Computed values

PtIn3 (space group Cmcm, no. 63); r2SCAN; ⟨q_Bader⟩(Pt): -1.32 e; ⟨q_Bader⟩(In): 0.44 e
fluorite-type CoSi2 (space group Fm-3m, no. 225); r2SCAN; ⟨q_Bader⟩(Co): -1.13 e; ⟨q_Bader⟩(Si): 0.57 e
CaOsF6 (space group R-3, no. 148); r2SCAN; ⟨q_Bader⟩(Ca): 1.72 e; ⟨q_Bader⟩(Os): 2.39 e; ⟨q_Bader⟩(F): -0.68 e
C10H10V (space group P21/c); r2SCAN+rVV10; ⟨q_Bader⟩(V): 1.27 e; ⟨q_Bader⟩(C): -0.20 e; ⟨q_Bader⟩(H): 0.07 e
Sc2Fe3Ir (space group P63/mmc); r2SCAN; ⟨q_Bader⟩(Sc): 1.50 e; ⟨q_Bader⟩(Fe): -0.34 e; ⟨q_Bader⟩(Ir): -1.98 e
Ba4PHS2 (space group Imma); r2SCAN+rVV10; ⟨q_Bader⟩(Ba): 1.40 e; ⟨q_Bader⟩(P): -1.89 e; ⟨q_Bader⟩(H): -0.78 e; ⟨q_Bader⟩(S): -1.47 e
Sr3In2Bi3 (space group Cmcm); r2SCAN+rVV10; ⟨q_Bader⟩(Sr): 1.35 e; ⟨q_Bader⟩(In): -0.32 e; ⟨q_Bader⟩(Bi): -1.14 e
MgSnN2 (space group I-42d, no. 122); r2SCAN; ⟨q_Bader⟩(Mg): 1.70 e; ⟨q_Bader⟩(Sn): 1.96 e; ⟨q_Bader⟩(N): -1.83 e
RbBeCl3 (space group Cmc21, no. 36); r2SCAN+rVV10; ⟨q_Bader⟩(Rb): 0.88 e; ⟨q_Bader⟩(Be): 1.72 e; ⟨q_Bader⟩(Cl): -0.87 e
LaScAg2 (space group P4/mmm, no. 123); r2SCAN; ⟨q_Bader⟩(La): 1.16 e; ⟨q_Bader⟩(Sc): 1.55 e; ⟨q_Bader⟩(Ag): -1.35 e
ScNi6Si4 (space group P-6m2, no. 187); r2SCAN; ⟨q_Bader⟩(Sc): 1.62 e; ⟨q_Bader⟩(Ni): -0.44 e; ⟨q_Bader⟩(Si): 0.26 e
Ti5Sn3S (space group P63/mcm, no. 193); r2SCAN; ⟨q_Bader⟩(Ti): 1.16 e; ⟨q_Bader⟩(Sn): -1.45 e; ⟨q_Bader⟩(S): -1.44 e
CaRu4As12 (space group Im-3, no. 204); r2SCAN; ⟨q_Bader⟩(Ca): 1.48 e; ⟨q_Bader⟩(Ru): -0.07 e; ⟨q_Bader⟩(As): -0.10 e
SrMg3GeN4 (space group I41/a, no. 88); r2SCAN; ⟨q_Bader⟩(Sr): 1.50 e; ⟨q_Bader⟩(Mg): 1.68 e; ⟨q_Bader⟩(Ge): 1.92 e; ⟨q_Bader⟩(N): -2.12 e
CsHgPo (space group Immm); r2SCAN+rVV10; ⟨q_Bader⟩(Cs): 0.75 e; ⟨q_Bader⟩(Hg): -0.10 e; ⟨q_Bader⟩(Po): -0.64 e
CrSnGeO6 (space group P42nm, no. 102); r2SCAN+U; ⟨q_Bader⟩(Cr): 2.13 e; ⟨q_Bader⟩(Sn): 2.63 e; ⟨q_Bader⟩(Ge): 2.57 e; ⟨q_Bader⟩(O): -1.22 e